DFT results

| compound | space group | system | method | remark | result |
|---|---|---|---|---|---|
| SrI2 (strontium iodide) | R-3m, no. 166 | - | PBE0 | - | calculated lowest direct bandgap 5.859 eV |
| KSrVO4 (potassium strontium vanadate) | P2_12_12_1, no. 19 | - | r2SCAN | - | phonon cutoff frequency 918 cm⁻¹; highest zone-centre LO frequency 918 cm⁻¹; phonon band center 330 cm⁻¹; Debye temp. (from avg. phonon frequency) 633 K; maximum phonon gap width Δω_max 379 cm⁻¹; zero-point vibrational energy (ZPVE) 61.3 meV/atom |
| beta-magnesium silver antimonide | P4/nmm, no. 129 | positive charge carriers (holes) | HSE06+SOC | - | Seebeck coefficient S at T = 900 K and doping concentration 1e+18 cm⁻³ 15 μV K⁻¹; Seebeck coefficient S at T = 900 K and doping concentration 1e+19 cm⁻³ 16 μV K⁻¹; Seebeck coefficient S at T = 900 K and doping concentration 1e+20 cm⁻³ 17 μV K⁻¹; Seebeck coefficient S at T = 900 K and doping concentration 1e+21 cm⁻³ 28 μV K⁻¹ |
| YRhGe2 | Cmcm, no. 63 | (131) facet | r2SCAN | - | E_vac − EF 4.20 eV |
| YAgCuIn | F-43m, no. 216 | neutral copper antisite on the silver site, 32-atom supercell, elemental reference states | r2SCAN+D3(BJ)-ATM | - | defect formation energy 0.03 eV |
| YGeF7 | P2_1/c, no. 14 | - | HSE06 | - | calculated lowest direct bandgap 8.71 eV; calculated band gap including spin-orbit coupling 8.70 eV |
| NiAl2Br8 | C2/c | - | r2SCAN+U+rVV10 | - | dNN(Al–Br) 2.26 Å; dNN(Ni–Br) 2.56 Å |
| PdAuSb2 | P-3m1 | at 2 GPa | r2SCAN | - | Debye characteristic temperature from elastic data 167.8 K |
| SrPt2AlSi | I-4m2 | - | r2SCAN | - | dNN(Pt–Al) 2.47 Å; dNN(Pt–Si) 2.47 Å; dNN(Sr–Pt) 3.31 Å |
| amorphous Zr60Hf25Al15 oxide | - | - | r2SCAN+rVV10 | a learned potential made the glass; this method failed its lab check; its conductivities tend to be low | Allen–Feldman thermal conductivity κAF at T = 600 K 1.13 W m-1 K-1 |
| TiV2C2 | Immm, no. 71 | - | MACE-MPA-0 (machine-learned potential) | - | bulk modulus B 197 GPa |
| BiSbTe2Se2 | Cm, no. 8 | 1.5 GPa | PBEsol | doubtful: the cells may differ in a second way, such as a distortion that only some of them made, so their differences needn't come from the stated change | longest Se–X distance (X = first-shell neighbor) 2.899 Å; relative volume variation -13.29 % |